Computed values

TiV8W3(20-21) surface [P3m1] by r2SCAN -> surface energy per unit area 3.13 J m-2
Cs3Tl3SrBr8 [R-3m] by r²SCAN+rVV10 -> E_hull 56 meV per atom, cohesive energy 3.19 eV per atom, density 4.46 g/cm^3, ΔEf with SOC -1.606 eV per atom
Ba3MnTi2O9 [P63mc], at 300 kelvin by r²SCAN+U -> cubic anharmonic force as a percentage of the harmonic force at classical thermal displacements 14, percentage of the inverse lifetime of heat-carrying phonons due to four-phonon collisions 5, percent of lattice heat conduction due to interband phonon tunneling 11
Y2NiCu4Ga3 [P-4m2] by r2SCAN -> hyperbolic bandwidth 0.00 eV, mean imaginary part of the interband dielectric function from 800 to 2500 nm 40
Sn2Ge2Pb3 [R3m] by WC (remark: doubtful: it includes the strain energy of another functional's geometry) -> formation enthalpy 0.22 eV per atom
titanium nitride (100) covered by lanthanum oxyfluoride (001) by r²SCAN+rVV10 (remark: this method missed its lab check) -> out-of-plane high-frequency dielectric constant of the film 3.15
ordered Cs0.5Rb1.5AgAs [Pm] by r²SCAN+rVV10 -> elastic tensor component C44 15.9 GPa, elastic tensor component C55 13.7 GPa, elastic tensor component C66 9.5 GPa, elastic tensor component C15 -5.0 GPa, elastic tensor component C25 5.4 GPa, elastic tensor component C35 1.9 GPa
SrMnO2(SO4) [P21/c] by r²SCAN+U -> theoretical bandgap energy 2.21 eV
CaLaGa3S7 [P21] by r2SCAN -> K0 53 GPa
Ti6Ge5 [Ibam], at 600 kelvin by r2SCAN (remark: metallic, and in good metals electrons carry most of the heat; by r2SCAN, their part is 4.2 W/(m K) at 300 K; the lattice part leaves out scattering by electrons, so may be too high) -> κph 3.0 W/mK, isotopically pure lattice thermal conductivity 3.1 W/mK, κL at 100 nm grain size 2.5 W/mK, lattice thermal diffusivity 1.2 mm²/s, volumetric specific heat at constant volume 2.55 MJ/(m³ K), heat-capacity-weighted anharmonic linewidth (% of frequency) 1.5
ordered CuI0.75Cl0.25 [P-43m], biaxially strained by -1% in the (001) plane by PBEsol -> electron band mass 0.16 m₀
VW4Se10 [R3m] by r²SCAN+rVV10 (remark: may be too low, without LO-TO splitting) -> frequency of the highest phonon mode 362 cm^-1
CeCu2Si2 [I4/mmm] by r2SCAN (remark: metallic, and in good metals electrons carry most of the heat) -> Pugh ratio (K/G) 1.46, longitudinal wave speed cL 5.75 km s⁻¹, shear sound velocity 3.44 km s⁻¹, vm 3.81 km s⁻¹, Debye temperature θD 446 K, minimum lattice thermal conductivity 1.1 W/mK; vs experimental value: Debye temperature = 200 K (approximate)
ordered Mn2Ga0.5Al2.5(010) surface [C2/m], t_film = 7.9 Å by PBEsol -> density of electronic states g(E) within roughly 0.2 eV on either side of the Fermi level 0.703 states/eV per atom, spin polarization ratio near the Fermi energy -26.99 %, largest on-site spin moment 2.891 μ_B
V3Ga2C [P4132], Mg in an interstitial position (Mg_{i}) by r2SCAN (remark: with one V atom pushed out of its site, with the framework broken) -> binding energy (BE) of one additional Mg atom -6.74 eV
a-TiO2–Ta2O5 (69.3 mol% TiO2, 30.7 mol% Ta2O5) by r²SCAN with HSE06's shift (remark: a learned potential made the glass) -> theoretical band gap energy by the Tauc method 4.262 eV, index of refraction at 633 nm 2.234